r2SCAN with HSE06 band edges predicts that interstitial H in RbAlSiO4 (space group Pna21) has a charge-state transition level (+1/-1) referenced to the VBM of 4.00 eV and a charge-state transition level (+1/-1) under the CBM of 2.25 eV. r2SCAN+rVV10 with HSE06 band edges predicts that a missing Te atom (VTe) in Y₄GeTe₄ (space group C2/m, no. 12) (on the 4i (0.4, 0, 0.6) site) (remark: further charges may be stable) has a charge-state transition level (+2/+1) referenced to the VBM of 0.14 eV, a charge-state transition level (+2/+1) under the CBM of 0.03 eV, a charge-state transition level (+1/0) referenced to the VBM of 0.17 eV and a donor ionization energy (+1/0) of 0.01 eV. HSE06 predicts that the B–C complex (B(C)–Cᵢ) in 4H-SiC (space group P6₃mc, no. 186) (remark: B_C–C_i(+3) has rearranged away from the named sites; B_C–C_i(+2) has rearranged away from the named sites) has a charge-state transition level (+3/+2) referenced to the VBM of 1.00 eV and a charge-state transition level (+3/+2) under the CBM of 2.14 eV. HSE06 gives a Cl substitutional on S (ClS) in ZrS₃ (space group P2₁/m, no. 11) (2e site (0.74, 0.25, 0.45)) (remark: further charges may be stable) a charge-state transition level (+1/0) referenced to the VBM of 1.86 eV and a donor ionization energy (+1/0) of 0.12 eV. r2SCAN with HSE06 band edges predicts that a Mg substitutional on Y (MgY) in ScY₃O₆ (space group Cmc2₁, no. 36) (crystallographic site 8b, atomic coordinates (0.2, 0.39, 0.05)) has an acceptor ionization energy (0/-1) of 1.23 eV and a charge-state transition level (0/-1) under the CBM of 4.17 eV. HSE06 predicts that a F substitutional on Se (FSe) in NbAg₃Se₂S₂ (space group Cmm2, no. 35) has a charge-state transition level (+1/0) referenced to the VBM of 1.24 eV, a donor ionization energy (+1/0) of 1.04 eV, an acceptor ionization energy (0/-1) of 2.00 eV and a charge-state transition level (0/-1) under the CBM of 0.28 eV. HSE06 predicts that a Mg substitutional on Ga (MgGa) in Ga₂Sr₃P₄ (space group C2/c, no. 15) (remark: further charges may be stable) has a charge-state transition level (+1/-1) referenced to the VBM of 0.03 eV and a charge-state transition level (+1/-1) under the CBM of 1.74 eV. HSE06 predicts that Mo at an interstitial site (Moᵢ) in TiZrPb₂O₆ (space group R3m, no. 160) (remark: further charges may be stable) has a charge-state transition level (+6/+4) referenced to the VBM of 1.56 eV, a charge-state transition level (+6/+4) under the CBM of 2.34 eV, a charge-state transition level (+2/+1) referenced to the VBM of 2.77 eV and a charge-state transition level (+2/+1) under the CBM of 1.13 eV. r2SCAN+rVV10 with HSE06 band edges predicts that interstitial H in anti-CdCl2-type Cs2O (space group R-3m) (remark: further charges may be stable) has a charge-state transition level (+1/-1) referenced to the VBM of 2.20 eV and a charge-state transition level (+1/-1) under the CBM of 0.07 eV. r2SCAN+rVV10 with HSE06 band edges gives F on S's site in anorpiment (As2S3) (space group P-1) (site 2i at 0.31 0.78 0.62) a charge-state transition level (+1/0) referenced to the VBM of 0.93 eV, a donor ionization energy (+1/0) of 1.70 eV, an acceptor ionization energy (0/-1) of 1.22 eV and a charge-state transition level (0/-1) under the CBM of 1.41 eV. DD-RSH-CAM predicts that H at an interstitial site (Hᵢ) in Y₄N₂S₃ (space group Pnnm, no. 58) (remark: further charges may be stable) has a charge-state transition level (+1/-1) referenced to the VBM of 2.26 eV and a charge-state transition level (+1/-1) under the CBM of 0.28 eV. HSE06 predicts that a Ti substitutional on W (TiW) in melt-quenched amorphous O₇₅W₂₅ (averaged over sites) (remark: this method failed its lab check; a learned potential made the glass; the carrier often lies away from the defect) has a charge-state transition level (-2/-3) referenced to the VBM of 3.55 eV and a charge-state transition level (-2/-3) under the CBM of 0.22 eV. HSE06 predicts that a Cs-on-Ac antisite defect (CsAc) in ZrAc₂Cs₂Se₆ (space group C2/m, no. 12) has a charge-state transition level (+2/0) referenced to the VBM of 0.58 eV, a charge-state transition level (+2/0) under the CBM of 2.10 eV, a charge-state transition level (0/-2) referenced to the VBM of 1.13 eV and a charge-state transition level (0/-2) under the CBM of 1.55 eV. HSE06 predicts that a F substitutional on Te (FTe) in HfAgCsTe₃ (space group P2₁/m, no. 11) (2e site (0.75, 0.25, 0.43)) has a charge-state transition level (+1/0) referenced to the VBM of 0.73 eV and a donor ionization energy (+1/0) of 0.05 eV. HSE06 predicts that Cu at an interstitial site (Cuᵢ) in ZnBr₂ (space group I4₁/acd, no. 142) has a charge-state transition level (+1/-1) referenced to the VBM of 3.75 eV. r2SCAN+rVV10 with HSE06 band edges gives a missing Ba atom (VBa) in Al₂CaBa₂P₄ (space group C2/m, no. 12) (remark: further charges may be stable) a charge-state transition level (0/-2) referenced to the VBM of 0.23 eV and a charge-state transition level (0/-2) under the CBM of 0.78 eV. HSE06 gives In on Hf's site in HfO2 (space group Pca21) (remark: further charges may be stable) a charge-state transition level (+1/-1) referenced to the VBM of 0.79 eV and a charge-state transition level (+1/-1) under the CBM of 5.29 eV. HSE06 gives interstitial H in Rb2Na3ReO6 (space group C2/m) (remark: further charges may be stable) a charge-state transition level (+1/0) referenced to the VBM of 2.70 eV and a donor ionization energy (+1/0) of 0.84 eV. HSE06 gives a N substitutional on O (N(O)) in ScVO₈Se₂ (space group P2₁/c, no. 14) (4e site (0.5, 0.57, 0.97)) a charge-state transition level (+2/+1) referenced to the VBM of 0.47 eV, a charge-state transition level (+2/+1) under the CBM of 3.49 eV, a charge-state transition level (+1/0) referenced to the VBM of 0.87 eV, a donor ionization energy (+1/0) of 3.08 eV, an acceptor ionization energy (0/-1) of 1.58 eV and a charge-state transition level (0/-1) under the CBM of 2.37 eV. DD-RSH-CAM gives a N substitutional on S (NS) in Cd₃Mg₂TeS₄ (space group I-4m2, no. 119) (Wyckoff position 4f (0, 0.5, 0.64)) (remark: further charges may be stable) an acceptor ionization energy (0/-1) of 0.49 eV and a charge-state transition level (0/-1) under the CBM of 1.82 eV. DD-RSH-CAM predicts that an Al substitutional on Mg (AlMg) in MgAg₂SiS₄ (space group I-4, no. 82) (remark: further charges may be stable) has a charge-state transition level (+1/-1) referenced to the VBM of 3.48 eV and a charge-state transition level (+1/-1) under the CBM of 0.15 eV. r2SCAN with HSE06 band edges predicts that a F substitutional on Se (FSe) in Al₂GeSe (space group I-42d, no. 122) has a charge-state transition level (+1/-1) referenced to the VBM of 1.05 eV and a charge-state transition level (+1/-1) under the CBM of 0.76 eV. HSE06 gives a Si substitutional on Ga (SiGa) in GaCdAsS (space group R3m, no. 160) a charge-state transition level (+1/0) referenced to the VBM of 1.39 eV and a donor ionization energy (+1/0) of 0.00 eV. HSE06 predicts that Cu at an interstitial site (Cuᵢ) in rock-salt RbH has a charge-state transition level (+3/+2) referenced to the VBM of 0.16 eV, a charge-state transition level (+3/+2) under the CBM of 3.74 eV, a charge-state transition level (+2/+1) referenced to the VBM of 0.43 eV, a charge-state transition level (+2/+1) under the CBM of 3.47 eV, a charge-state transition level (+1/0) referenced to the VBM of 3.84 eV and a donor ionization energy (+1/0) of 0.06 eV.